Calculated properties

fourfold vacancy beside Sr in polar HfO2 at Δμ(O) = −4.5 eV by VASP (PBEsol, Makov-Payne) -> first-electron thermal trap depth below the CBM 1.27 eV, optical ionisation energy of the first captured electron 2.41 eV, effective correlation energy U 0.336 eV